Simulation summary

SevenNet-l3i5 (machine-learned potential) gives Rb<sub>5</sub>KSOTe (#99) a volume of the unit cell (9 atoms) of 416.0 Å³ and a volume per atom of 46.23 Å³.
DFT-r2SCAN gives Al$_2$FeTi (I4/mmm) a volume of the unit cell of 113.7 Å³, a number of formula units Z of 2 and a volume per atom of 14.21 Å³.
DFT-PBEsol predicts that Al$_3$Cu$_2$Sc (P6/mmm) has a volume of the unit cell of 92.71 Å³, a number of formula units Z of 1 and a volume per atom of 15.45 Å³.
SevenNet-0 (machine-learned potential) gives ZrTa2C3 (Immm) a volume of the unit cell (12 atoms) of 141.5 Å³ and a volume per atom of 11.79 Å³.
DFT-PBEsol predicts that SnInAg (P2/m) has a volume of the unit cell (6 atoms) of 134.7 Å³ and a volume per atom of 22.45 Å³.
DFT-HSE06 gives Ag$_5$CuSn$_6$ (R$\bar{3}$) a volume of the unit cell (hexagonal axes) of 816.3 Å³ and a number of atoms in the cell of 36.
BEEF-vdW predicts that zinc-blende MnS has a volume of the unit cell of 172.6 Å³, a number of atoms in the cell of 8 and a volume per atom of 21.57 Å³.
PET-OMAD-S (machine-learned potential) predicts that GaAlP$_2$O$_8$ (C2) has a volume of the unit cell of 353.7 Å³ and a number of formula units Z of 2.
r2SCANh gives HgAl<sub>2</sub>BiSbTe (#8) a volume of the unit cell (Z = 2) of 387.6 Å³ and a volume per atom of 32.30 Å³.
RPBE gives layered perovskite Ti$_2$Nd$_2$O$_7$ a volume of the unit cell of 578.6 Å³ and a number of formula units Z of 4.
Stillinger-Weber (force field) gives ordered ZnS$_{0.4}$Se$_{0.4}$Te$_{0.2}$ (I$\bar{4}$m2) a volume of the unit cell of 457.3 Å³ and a number of atoms in the cell of 20.
DFT-r2SCAN predicts that TaNi12Si3 (P4/mmm) has a volume of the unit cell (Z = 1) of 173.0 Å³.
DFT-r2SCAN predicts that Mg$_6$SrGe$_2$ (P4/mmm) has a volume of the unit cell (9 atoms) of 207.9 Å³ and a volume per atom of 23.10 Å³.
DFT-r2SCAN predicts that Hf2Co2Au (P4/mbm) has a volume of the unit cell (Z = 2) of 156.0 Å³.
r2SCAN+rVV10 predicts that CuTlSe$_4$ (P2$_1$2$_1$2$_1$) has a volume of the unit cell (Z = 4) of 620.9 Å³ and a volume per atom of 25.87 Å³.
PET-OMAD-S (machine-learned potential) gives γ-TiCu (P4/nmm) a volume of the unit cell (Z = 2) of 55.27 Å³ and a volume per atom of 13.82 Å³.